First-principles data

BaCuGaP2 (C2/m) was studied in HSE06 hybrid DFT, where its computed electronic band gap equals 0.50 eV.
Within PET-OMat-S (machine-learned potential), Mg3La3Cu2AuZn3 (Imm2) is found to have a Hill shear modulus of 15.64 GPa, an isotropic Young's modulus in the Voigt–Reuss–Hill (VRH) scheme of 43.07 GPa, a highest Γ-point phonon frequency of the simulation cell of 191.4 cm^-1, a formation energy referenced to the F-43m phases of MgLaCuZn and MgLaAuZn of 0.271 meV per atom, a Poisson's ratio from the Hill-averaged bulk and shear moduli of 0.377 and a longitudinal wave speed cL in a polycrystal of 3.510 km s⁻¹.
Na4Sn3S8 (C2/c) was studied in HSE06 hybrid DFT, where its computed smallest direct band-gap energy Eg,dir equals 2.80 eV, its computed Eg (with SOC) equals 2.69 eV and its computed lowest direct bandgap including spin-orbit interaction equals 2.80 eV.
Sr6Sb2AsP (P2_1/c) was studied in r2SCAN+rVV10, where its average self-force constant of Sr equals 65 N/m, its average self-force constant of Sb equals 58 N/m, its average self-force constant of As equals 95 N/m and its average self-force constant of P equals 96 N/m.
Within r2SCAN meta-GGA, Mg3Ag4Zn4 (I4/mmm) is found to have a cell volume per atom of 16.5 Å³ per atom.
Within HSE06 hybrid DFT, La2NiGa3 (Pmm2) is found to have a softest optical mode frequency at q = 0 (negative if unstable) of 57.74 cm^-1.
olivine-type NaLuGeO4 was studied in r2SCAN meta-GGA, where its absolute value of the nuclear quadrupole coupling constant of lutetium equals 1418 MHz, its frequency of the uppermost Lu NQR line equals 292 MHz, its electric field gradient Vzz at Ge equals 6.17 ×10²¹ V/m², its asymmetry parameter of the electric field gradient at Ge equals 0.93, its absolute value of the nuclear quadrupole coupling constant of germanium equals 29.3 MHz and its frequency of the uppermost Ge NQR line equals 4.52 MHz.
Within r2SCAN meta-GGA, CuCrSnS4 (Imma) is found to have an energy offset ΔE to the next same-spin valence band of 0.00 eV.
Within r2SCAN meta-GGA, a Ru_Ir center in Ti2IrSi2 (C2/m) (on 1 of 6 sublattice sites) is found to have a N(E) within ~0.4 eV of EF of 0.595 states/eV per atom.
Within r2SCAN with HSE06 band edges, Ni on Ti's site in SrTiO3 (Imma) (remark: further charges may be stable; By its imaginary polar vibration the perfect crystal would distort at 0 K, and these numbers are for the undistorted form) is found to have a (0/2−) transition level above the valence band of 1.43 eV and a (0/2−) transition level below the conduction band of 1.95 eV.
Within r2SCAN meta-GGA, Sc2Ag3 (I4/mmm) is found to have a cell volume per atom of 19.1 Å³ per atom.
Within r2SCAN meta-GGA, Mg2RhIr5B2 (P4/mbm) is found to have a worst-axis resistivity scaling figure of merit ρ0 × λ of 28.0 ×10⁻¹⁶ Ω m².
Within r2SCAN meta-GGA, LaMg2TaN4 (Pmn21) (remark: signs depend on the cell's orientation) is found to have an electronic contribution to the Pockels coefficient r33 of 1.10 pm/V, an electronic contribution to the Pockels coefficient r51 of -0.94 pm/V, an electronic contribution to the Pockels coefficient r13 of -0.89 pm/V, an electronic contribution to the Pockels coefficient r42 of -0.51 pm/V and an electronic contribution to the Pockels coefficient r23 of -0.54 pm/V.
The (11-20) surface of Li2TiN2 (P-3m1) (6.1 Å film) was studied in HSE12s, where its surface electron affinity χ equals 1.62 eV.
NiS2O6F2 (P-3) was studied in r2SCAN+U+rVV10, where its average self-force constant of Ni equals 202 N/m, its average self-force constant of S equals 1310 N/m, its average self-force constant of O equals 418 N/m and its average self-force constant of F equals 228 N/m.
Within r2SCAN + spin-orbit coupling, Cs3AgSe2 (R-3c) is found to have a valence-band spin splitting of 0.00 meV, a coefficient α of the SOC-induced valence-band spin splitting of 0.00 eV Å, a conduction-band spin splitting Δc of 0.00 meV and a coefficient α of the linear-in-k spin splitting in the conduction band of 0.00 eV Å.